Computed values

LDA run on GaMnRh₂ (Fm3̄m, no. 225) (remark: other calculations of this phase find no net moment) finished: magnetic moment per formula unit = 4.08 μB
RPBE run on MnO₃Sc (R3̄c, no. 167) (remark: another spin order may be lower) finished: magnetic moment = 4.0 μB/formula unit
r²SCAN run on AsO₅Sb (P2₁2₁2₁, no. 19) finished: magnetic moment per formula unit = 0.00 μB
r²SCAN run on Au₄MgPd₇ (P4/mmm, no. 123) (remark: the magnetic order is undecided) finished: total spin moment per formula unit = 0.34 μB
GGA-PBEsol run on Al₄CoFe₂Rh (R3̄m, no. 166) finished: net moment per formula unit = 0.00 μB
GGA-PBE run on CoCu₃ (C2/c, no. 15) (remark: another spin order may be lower) finished: net magnetic moment = 1.51 μB per formula unit
r2SCAN+rVV10 run on Ag₂GeP₂ (I4̄2d, no. 122) finished: net magnetisation per formula unit = 0.00 μB
r²SCAN run on CsF₆KMg₂ (P6̄m2, no. 187) finished: total spin moment = 0.00 μB/formula unit
r2SCAN+rVV10 run on Ba₅Bi₂Te₂ (R3, no. 146) finished: magnetic moment = 0.00 μB/formula unit
r²SCAN run on PdSeTe (P3m1, no. 156) finished: magnetic moment = 0.00 μB per formula unit
GGA-PBE run on CCoLa (P4₂/mmc, no. 131) finished: net magnetic moment = 0.00 μB/formula unit
rSCAN run on CdF₆MnPb (P312, no. 149) (remark: another spin order may be lower) finished: net magnetisation per formula unit = 5.00 μB
r2SCAN+rVV10 run on Ba₄CuO₆Zn (C2/m, no. 12) (remark: another spin order may be lower) finished: total magnetization = 1.00 μB per formula unit
r²SCAN run on B₂O₂RbSc₂ (P6̄m2, no. 187) finished: net moment per formula unit = 0.00 μB
r²SCAN run on Al₂RhV (P4/mmm, no. 123) finished: total magnetization = 0.00 μB per formula unit
LAK run on Ba₂CuO₆Te (C2/m, no. 12) (remark: in its own antiferromagnetic order) finished: net moment = 0.00 μB/formula unit
r²SCAN run on FeO₄Ta (P2₁/c, no. 14) (remark: not the ground state) finished: magnetic moment per formula unit = 5.00 μB
vdW-DF-cx run on O₇PdSe₂ (I4/m, no. 87) finished: total magnetic moment = 0.00 μB/formula unit
LAK run on alpha-Mn₂O₃ (Pbca, no. 61) (remark: in its own antiferromagnetic order) finished: magnetic moment = 0.00 μB/formula unit
r2SCAN+rVV10 run on MnSnTe₅ (I4̄, no. 82) finished: magnetic moment = 0.00 μB per formula unit
r2SCAN+U run on AlO₃V (P1, no. 1) finished: total magnetic moment = 0.00 μB per formula unit
r2SCAN+U+rVV10 run on TlFe2AuI8 (C2/m) finished: total magnetic moment per formula unit = 0.00 μB
r²SCAN run on Ga₂LaPd (Cmcm, no. 63) finished: magnetic moment = 0.00 μB/formula unit
HSE run on CrCu2ScN (P4/mmm) (remark: doubtful: a reported test of magnetic order or of stability may not show what is said of it; another spin order may be lower) finished: magnetic moment = 2.84 μB per formula unit